Calculated properties

1. delafossite silver indium oxide: DFT (r2SCAN) density 7.17 g/cm³, energy above competing phases -31 meV/atom, cohesive energy 3.98 eV/atom
2. ordered Ca2Mg0.5Hg0.5As2 [P2_1]: DFT (r2SCAN) density 4.48 g/cm³, energy above competing phases 8 meV/atom, cohesive energy 3.34 eV/atom
3. dibarium diphosphate [Amm2]: DFT (r2SCAN) density 4.12 g/cm³; vs measured: Ba2P2O7 (phase not stated): density 3.9 g/cm³ (293 K)
4. Zr3N2 [R-3m]: DFT (r2SCAN) density 6.88 g/cm³, energy above competing phases 15 meV/atom, cohesive energy 6.92 eV/atom, states at Fermi level 0.40 per eV per atom